First-principles data

Task: estimate the r2SCAN result for Tc₂O₃ in R3̄c, No. 167.
Answer: D_calc 7.93 g/cm³, cohesion energy 5.54 eV atom⁻¹ and DOS at EF 0.585 per eV per atom

Q: What does r2SCAN+rVV10 give for La2PdS5 in Pbam?
A: The D_calc is 5.29 g/cm³, the formation energy with respect to competing phases is 73 meV/atom, the cohesion energy is 5.22 eV atom⁻¹ and the DOS at EF is 0.05 per eV per atom.

Task: estimate the HSE06 result for InCrBi₂O₆ in R3, No. 146.
Answer: D_calc 8.541 g/cm³, mean distance to the closest neighbouring atom 2.067 Å, lattice parameter a 5.689 Å, lattice parameter c 14.16 Å and average distance from the In site to its 6 nearest neighbors 2.167 Å

Task: estimate the r2SCAN result for ZnInPS in R3m.
Answer: D_calc 4.40 g/cm³, formation energy with respect to competing phases 67 meV/atom and cohesion energy 3.17 eV atom⁻¹